First-principles data

Q: What does r2SCAN give for Li3SmBi2S6 (C2/m)?
A: The nearest-neighbour bond length d(Li–S) is 2.66 angstrom, the nearest-neighbour bond length d(Bi–S) is 2.80 angstrom and the nearest-neighbour bond length d(Sm–S) is 2.81 angstrom.

Task: estimate the r2SCAN result for Hf6NbIr5 (Cmmm).
Answer: nearest-neighbour bond length d(Hf–Ir) 2.81 angstrom and nearest-neighbour bond length d(Hf–Nb) 2.84 angstrom

Q: What does r²SCAN+rVV10 give for ordered SnSe1.5S0.5 (R-3m)?
A: The nearest-neighbour bond length d(Sn–S) is 2.60 angstrom and the nearest-neighbour bond length d(Sn–Se) is 2.69 angstrom.

Task: estimate the r2SCAN result for Nd2TeO6 (P212121).
Answer: nearest-neighbour bond length d(Te–O) 1.90 angstrom and nearest-neighbour bond length d(Nd–O) 2.34 angstrom

Task: estimate the r2SCAN result for HfPt6Zn5 (Cmmm).
Answer: nearest-neighbour bond length d(Pt–Zn) 2.65 angstrom and nearest-neighbour bond length d(Hf–Pt) 2.74 angstrom

Task: estimate the r2SCAN result for Ce4Rh12Si (Im-3m).
Answer: nearest-neighbour bond length d(Rh–Si) 2.30 angstrom, nearest-neighbour Rh–Rh distance 2.75 angstrom and nearest-neighbour bond length d(Ce–Rh) 2.91 angstrom

Q: What does r2SCAN give for Hf2VFe5B2 (P4/mbm)?
A: The nearest-neighbour bond length d(Fe–B) is 2.09 angstrom, the nearest-neighbour bond length d(V–Fe) is 2.46 angstrom and the nearest-neighbour bond length d(Hf–B) is 2.52 angstrom.

Task: estimate the r2SCAN result for LaMgAgIn (F-43m).
Answer: nearest-neighbour bond length d(La–Ag) 3.19 angstrom, nearest-neighbour bond length d(La–In) 3.19 angstrom and nearest-neighbour bond length d(Mg–Ag) 3.19 angstrom

Task: estimate the r2SCAN result for Mn2CoRh (Imm2).
Answer: nearest-neighbour bond length d(Mn–Co) 2.52 angstrom and nearest-neighbour bond length d(Co–Rh) 2.56 angstrom

Q: What does r2SCAN give for Ni2MnTe3 (C2/m)?
A: The nearest-neighbour bond length d(Ni–Te) is 2.47 angstrom and the nearest-neighbour bond length d(Ni–Mn) is 2.70 angstrom.

Task: estimate the r2SCAN result for Y5Zn2Al (I4/mcm).
Answer: nearest-neighbour Zn–Zn distance 2.88 angstrom, nearest-neighbour bond length d(Y–Zn) 3.02 angstrom and nearest-neighbour bond length d(Y–Al) 3.28 angstrom

Task: estimate the r²SCAN+rVV10 result for Cs2Mn3S4 (Ibam).
Answer: nearest-neighbour bond length d(Mn–S) 2.39 angstrom and nearest-neighbour bond length d(Cs–S) 3.55 angstrom

Task: estimate the r²SCAN+rVV10 result for Y6SnP2Te3 (C2/m).
Answer: nearest-neighbour bond length d(Y–P) 2.79 angstrom, nearest-neighbour bond length d(Y–Sn) 2.97 angstrom and nearest-neighbour bond length d(Y–Te) 3.05 angstrom

Task: estimate the r²SCAN+rVV10 result for C8H18Cl2N6O4Pt (P-1).
Answer: nearest-neighbour bond length d(H–Cl) 2.21 angstrom

Q: What does r2SCAN give for CaCuMg6O8 (P4/mmm)?
A: The nearest-neighbour bond length d(Cu–O) is 1.97 angstrom, the nearest-neighbour bond length d(Mg–O) is 2.04 angstrom and the nearest-neighbour bond length d(Ca–O) is 2.17 angstrom.

Task: estimate the r2SCAN result for Ba4LuSbO8 (Cmmm).
Answer: nearest-neighbour bond length d(Sb–O) 1.98 angstrom, nearest-neighbour bond length d(Lu–O) 2.19 angstrom and nearest-neighbour bond length d(Ba–O) 2.55 angstrom